We ran HSE06 hybrid DFT on the (11-20) surface of NiAgF2 (R-3m) (5.8 Å film) and found that its surface IP is 3.8 eV.

When the (10-1) surface of KBiP2S6 (P21) (ending in S over 2 S, from the bulk band edges) is calculated with HSE06 hybrid DFT, the surface IP is 6.5 eV.

We ran r2SCAN meta-GGA on the Pr₄NS₃Cl₃(112̄0) surface (P6₃mc) (outermost layer Cl (out of PrSCl), subsurface PrS (out of PrSCl) and Pr₂NSCl, from the bulk band edges) (remark: 4f levels left out) and found that its surface IP is 6.0 eV.

When the (101) surface of KBaPO4 (Pnma) (ending in 2 O over K, from the bulk band edges) is calculated with r2SCAN meta-GGA, the surface IP is 5.9 eV.

When a nanosheet of MnMg₂Cl₆ is calculated with HSE06 hybrid DFT, the IP is 8.0 eV.

We ran r2SCAN meta-GGA on the half-Heusler NiYSb(100) surface (outermost layer YSb, subsurface Ni, from the bulk band edges) and found that its surface IP is 3.4 eV.

We ran r2SCAN meta-GGA on the Zn₂Si₅O₁₂(100) surface (P2₁2₁2₁) and found that its surface IP is 6.7 eV.

When the (110) surface of MgHgTe2 (I-42d) is calculated with r2SCAN meta-GGA, the surface IP is 5.6 eV.